CaRuCl6 (C2/m) by r²SCAN+rVV10 shifted to the HSE06 gap => static refractive index n(0) 1.96, high-frequency dielectric constant 3.82, n(589 nm) 1.97, static electronic birefringence 0.070, optical birefringence at 589 nm 0.295, direct-transition absorption onset at α = 1 × 10⁴ cm⁻¹ 1.92 eV
SrLaON (R3m) by r²SCAN shifted to the HSE06 gap => static refractive index n(0) 2.25, high-frequency dielectric constant 5.07, n(589 nm) 2.39, static electronic birefringence 0.098, optical birefringence at 589 nm 0.134, direct-transition absorption onset at α = 1 × 10⁴ cm⁻¹ 2.71 eV
AuBrF₂ (C2/m) by r²SCAN+rVV10 shifted to the HSE06 gap => static refractive index n(0) 2.10, high-frequency dielectric constant 4.43, n(589 nm) 2.24, static electronic birefringence 0.705, optical birefringence at 589 nm 0.852, direct-transition absorption onset at α = 1 × 10⁴ cm⁻¹ 2.84 eV
Cs6AlSb3 (P21/m) by r²SCAN+rVV10 shifted to the HSE06 gap => static refractive index n(0) 2.66, high-frequency dielectric constant 7.09, n(589 nm) 3.27, static electronic birefringence 0.331, optical birefringence at 589 nm 0.674, direct-transition absorption onset at α = 1 × 10⁴ cm⁻¹ 1.62 eV
CaSb₂Te₄ (R-3m) by r²SCAN shifted to the HSE06 gap+SOC => static refractive index n(0) 4.35, high-frequency dielectric constant 19.0, n(589 nm) 5.04, static electronic birefringence 0.519, optical birefringence at 589 nm 0.306, direct-transition absorption onset at α = 1 × 10⁴ cm⁻¹ 0.66 eV
MnLi₅O₄ (P-1) by r²SCAN+U shifted to the HSE06 gap => static refractive index n(0) 1.81, high-frequency dielectric constant 3.29, n(589 nm) 1.85, static electronic birefringence 0.160, optical birefringence at 589 nm 0.181, Abbe's number 30
PuPbTl₂Cl₈ (P2/m) by r²SCAN+rVV10 shifted to the HSE06 gap => static refractive index n(0) 1.99, high-frequency dielectric constant 3.97, n(589 nm) 1.99, static electronic birefringence 0.177, optical birefringence at 589 nm 0.071, direct-transition absorption onset at α = 1 × 10⁴ cm⁻¹ 1.57 eV
TiNa₂OS₂ (P2₁/c) by r²SCAN shifted to the HSE06 gap => static refractive index n(0) 2.05, high-frequency dielectric constant 4.19, n(589 nm) 2.15, static electronic birefringence 0.268, optical birefringence at 589 nm 0.344, Abbe's number 13